Simulation summary

DFT (r2SCAN) predicts that PtAg3 (C2/m) has a cell volume V (8 atoms) of 133.0 Å³ and a volume per atom of 16.62 Å³.
DFT (r2SCAN) gives Sc6V7W2N5 (P4/nmm, No. 129) a cell volume V of 526.0 Å³ and a number of atoms in the cell of 40.